Computed values

When Mg4MnV3(PO4)4(OH)F3 (space group P1) is calculated with r2SCAN+U, the bulk modulus is 78 GPa.
When Ca2Ag2Au3 (space group C2/m) is calculated with r2SCAN, the bulk modulus is 73 GPa.
We ran r2SCAN on Cs2HgCl4 (space group Pnma) and found that its bulk modulus is 10 GPa.
We ran r2SCAN on FeIr4Al5 (space group P4/mmm) and found that its bulk modulus is 243 GPa.
We ran r2SCAN+rVV10 on Rb2LiGaAs2 (space group Ibam) and found that its bulk modulus is 26 GPa.
When TaPt6Zn (space group P4/mmm) is calculated with r2SCAN, the bulk modulus is 254 GPa.
When Hf2Ti2C (space group P-3m1) is calculated with PBEsol, the bulk modulus is 128 GPa.
We ran r2SCAN on Y3RhGa3Sn2 (space group P-62m) and found that its bulk modulus is 75 GPa.
When SmCoGe2 (space group Cmcm) is calculated with r2SCAN, the bulk modulus is 114 GPa.
We ran r2SCAN on MnRu (space group Pm-3m) and found that its bulk modulus is 206 GPa.
We ran r2SCAN on Y3Si3O10F (space group P21/c) and found that its bulk modulus is 130 GPa.
We ran r2SCAN on TmFeH4 (space group Cmcm) and found that its bulk modulus is 121 GPa.
When Bi(HSeO3)(SeO3) (space group Cc) is calculated with r2SCAN+D4, the bulk modulus is 25 GPa.
We ran HSE06 on PdPtAuZn (space group P4/mmm) (1:1 superlattice) and found that its bulk modulus is 170 GPa.
When ScCo2Ge2 (space group I4/mmm) is calculated with r2SCAN, the bulk modulus is 121 GPa.
When NbRh2Cu (space group P4/mmm) is calculated with PET-OMat-S (machine-learned potential), the bulk modulus is 213 GPa.
When NbPt (space group P4/mmm) is calculated with r2SCAN, the bulk modulus is 249 GPa.
When Rh4In3Ga (space group P4/mmm) is calculated with r2SCAN, the bulk modulus is 179 GPa.
When La3Fe2 (space group C2/m) is calculated with r2SCAN, the bulk modulus is 30 GPa.
When Al2Ge2O7 (space group C2/m) is calculated with r2SCAN, the bulk modulus is 186 GPa.
We ran r2SCAN on Zr3IrPd (space group Cmcm) and found that its bulk modulus is 150 GPa.
When ZnFe2S4 (space group Pc) is calculated with r2SCAN, the bulk modulus is 36 GPa.
We ran r2SCAN on MoCrB2 (space group I-4m2) and found that its bulk modulus is 274 GPa.
When Li4Fe3Cr3Sb2O16 (space group Cm) is calculated with r2SCAN+U, the bulk modulus is 156 GPa.
When YRuGe (space group Pnma) is calculated with r2SCAN, the bulk modulus is 132 GPa.
When ScSiGe (space group Cmcm) is calculated with PBEsol, the bulk modulus is 91 GPa.
When W2NbC2Si (space group Cm) is calculated with PBEsol, the bulk modulus is 250 GPa.
When BaNbO2N (space group Pmc21) is calculated with r2SCAN, the bulk modulus is 102 GPa.
We ran r2SCAN on Hf3Ni2CuZn3 (space group P-62m) and found that its bulk modulus is 149 GPa.
When CaIn (space group Pm-3m) is calculated with r2SCAN, the bulk modulus is 38 GPa.
When Ga7AlSb4As4 (space group Pm) is calculated with r2SCAN+rVV10, the bulk modulus is 64 GPa.
We ran r2SCAN on Y2Rh4PtB4 (space group Fmmm) and found that its bulk modulus is 198 GPa.